Task: estimate the r²SCAN+U result for monoclinic NiRuF5 in C2/c, monoclinic.
Answer: largest magnetic moment from the spin density integrated over an atomic sphere 1.71 μ_B and total energy of the lowest non-AM ordering minus that of the lowest AM ordering -7.1 meV per magnetic atom

Task: estimate the r²SCAN result for monoclinic V5Ru6Sb in C2/m, monoclinic.
Answer: largest magnetic moment from the spin density integrated over an atomic sphere 0.76 μ_B

Q: What does r²SCAN give for tetragonal YbMn2Si2 in I4/mmm, tetragonal?
A: The largest magnetic moment from the spin density integrated over an atomic sphere is 3.28 μ_B.

Q: What does r²SCAN give for monoclinic Ag2HgIrF8 in P2/m, monoclinic?
A: The largest magnetic moment from the spin density integrated over an atomic sphere is 0.45 μ_B.

Q: What does r²SCAN give for Zr3MnPd12 in P4/mmm?
A: The largest magnetic moment from the spin density integrated over an atomic sphere is 4.28 μ_B.

Task: estimate the r²SCAN+rVV10 result for K2UTe3 in C2/m.
Answer: largest magnetic moment from the spin density integrated over an atomic sphere 2.26 μ_B

Q: What does r²SCAN+rVV10 give for triclinic C5H5CoN5O3 in P-1, triclinic?
A: The largest magnetic moment from the spin density integrated over an atomic sphere is 2.55 μ_B.

Q: What does r²SCAN give for monoclinic La2Fe2Ge2N in C2/m, monoclinic?
A: The largest magnetic moment from the spin density integrated over an atomic sphere is 2.45 μ_B.

Q: What does r²SCAN give for cubic TaMn4Rh in F-43m, cubic?
A: The largest magnetic moment from the spin density integrated over an atomic sphere is 2.94 μ_B and the total energy of the lowest non-AM ordering minus that of the lowest AM ordering is -2.2 meV per magnetic atom.

Task: estimate the r²SCAN result for orthorhombic SrCo2GeN in Cmcm, orthorhombic.
Answer: largest magnetic moment from the spin density integrated over an atomic sphere 1.26 μ_B

Task: estimate the r²SCAN+U result for triclinic Bi2FeGaO6 in P1, triclinic.
Answer: largest magnetic moment from the spin density integrated over an atomic sphere 3.77 μ_B

Task: estimate the r²SCAN result for Sm-type Y.
Answer: largest magnetic moment from the spin density integrated over an atomic sphere 0.33 μ_B